Computed values

formula  space group  case  method  remark  result  observed
Ra2GdNbO6  Fm-3m  -  r2SCAN  -  mean Gd spin magnetic moment including the spin polarization it induces 7 μ_B  -
Cu₄MgY (110)  F4̄3m, cubic  outermost layer a half-occupied layer of Cu, subsurface YMgCu₂  r2SCAN  -  E_vac − EF 4.1 eV  -
RuGdO₄  P1̄, triclinic  evaluated at temperature T = 300 K  r2SCAN  -  Λ_median of heat-carrying phonons 30 nm; median group speed of heat-conducting phonon modes 2.7 km s⁻¹; τ_median of heat-conducting phonons 10 ps  -
PdNi₅Ge₃  Amm2, orthorhombic  -  MACE-MPA-0 (machine-learned potential)  -  transverse wave speed cT in a polycrystalline solid 2.292 km s⁻¹; Debye temperature from elastic wave velocities 330.8 K  -
CaFe2Si4O12  C2  (11-1) surface, ending in 0.5 Ca (out of CaO) over O, from the bulk band edges  HSE06  -  surface electron affinity (EA) 3.7 eV  -
V₂ScO₆  Cm, monoclinic  -  r²SCAN+U and HSE06  -  C46 -24.7 GPa  -
Ba₂Cs₂O₃  P2₁/c, monoclinic  -  r²SCAN+rVV10  -  magnetic moment 0.0 μ_B/atom  -
SrSbS3  Pnma  121Sb Mössbauer spectrum  r2SCAN  -  Sb isomer shift relative to InSb -4.01 mm/s; quadrupole coupling eQV_zz at the Sb site 3.26 mm/s; main component Vzz of the EFG tensor at Sb -7.43 ×10²¹ V/m²; quadrupole asymmetry parameter for antimony 0.04  -
Na2Li4Ti4Te9  P3m1  double counting: fixed, bands: r2scan, kelvin: 600  r²SCAN+DMFT at 600 K with a fixed double counting  -  magnetic-ion character at the poorer band edge in DMFT, set to 0 if gapless or if a wide band determines the gap 0.00 %  -
AlVF5  Immm  -  r²SCAN+U and HSE06  -  static dielectric constant 5  -
rock-salt SnSb  Fm-3m  -  r²SCAN+rVV10  -  G-modulus 33.4 GPa; Young's modulus (Y) 84.9 GPa; Poisson's ratio 0.27; D_calc 7.02 g/cm3; modulus of hydrostatic compression 61.3 GPa; universal anisotropy 1.4  density 6.94 g/cm³ (B1)
substitutional Er on the Ti site at the C49-TiSi₂(010)/Si₀.₅Ge₀.₅(001) interface  -  1.62×10¹⁴/cm²  r2SCAN  an idealized interface; this method failed its lab check  n-type Schottky barrier height 0.32 eV; hole barrier height 0.27 eV  -
TiTa₂Ba₃O₉  P3̄m1, trigonal  -  PBEsol+DMFT  -  largest local d moment surviving at long times in the paramagnet 0.404 μ_B; largest instantaneous d-shell magnetic moment 1.372 μ_B  -
MnGeTeO6  P312  -  r²SCAN+U  -  mean net atomic charge of Mn from Bader analysis 1.63 e; mean net atomic charge of Ge from Bader analysis 2.54 e; mean net atomic charge of Te from Bader analysis 3.43 e; mean net atomic charge of O from Bader analysis -1.27 e  -
GaBaF₅  P2₁2₁2₁, orthorhombic  -  r²SCAN with HSE06 band edges  only lower bounds  Fermi-level limit for hole doping measured upward from the top of the valence band 0.68 eV  -
GaZnHf  C2/m, monoclinic  -  r2SCAN  -  σ_abs/V for a small spherical nanoparticle in water at λ = 400–700 nm 12 μm²/μm³; σ_abs/V for a small spherical nanoparticle in water at λ = 700–1350 nm 5.8 μm²/μm³  -
Nb₂ZrZnO₈  C2/c, monoclinic  temperature: 300, grain: 20  HSE06  -  c-axis lattice thermal conductivity at 300 K from the Boltzmann transport equation with HSE06 4.31 W/(m K)  -
FeMn₃Ti₂  P6₃/mmc, hexagonal  -  r2SCAN  -  density of electronic states at εF 0.70 per eV per atom  -
Cu₂Rb₂Si₈O₁₉  P2₁/m, monoclinic  -  r2SCAN  -  dNN(Si–O) 1.58 angstrom; dNN(Cu–O) 1.90 angstrom; dNN(Rb–O) 3.00 angstrom  -
K3RaBr4  P63/mmc  -  r²SCAN+rVV10  -  average Bader volume per K atom 21.8 Å³; average Bader volume per Ra atom 42.5 Å³; average Bader volume per Br atom 46.0 Å³  -
ZrB  Pnma  -  r2SCAN  -  C44 162 GPa; C55 142 GPa; C66 163 GPa  -
AlMg₂NaSe₄  I4̄2m, tetragonal  -  PET-OMat-S (machine-learned potential)  -  GH 13.33 GPa; Hill Young's modulus EH 35.91 GPa; elastic constant C11 58.11 GPa; elastic constant C12 32.06 GPa; elastic constant C13 34.73 GPa; elastic constant C33 40.69 GPa  -
svyatoslavite (Al₂CaSi₂O₈)  -  -  r2SCAN  -  highest polar LO phonon frequency 1162 cm^-1  -
Tl₂KSb  Cmcm, orthorhombic  -  r²SCAN+rVV10  -  main component Vzz of the EFG tensor at K -1.82 ×10²¹ V/m²; quadrupole asymmetry parameter for potassium 0.93; abs(CQ) for K 2.66 MHz; highest NQR transition frequency for K 1.51 MHz; main component Vzz of the EFG tensor at Tl 5.75 ×10²¹ V/m²; quadrupole asymmetry parameter for thallium 0.74  -